DFT results

Br$_6$CuKOs (#149) by r2SCAN+rVV10 -> net moment per formula unit 2.00 μB
lithium nitrate (P6_322) by r2SCAN meta-GGA -> total magnetic moment 0.00 μB per formula unit
Bi$_2$Er$_2$Ni (#160) by DFT (PBEsol) (remark: 4f moments left out) -> magnetic moment 0.00 μB per formula unit
Ba3VO6 (Cmc21) by r2SCAN meta-GGA (remark: the magnetic order is undecided) -> total spin moment per formula unit 1.0 μB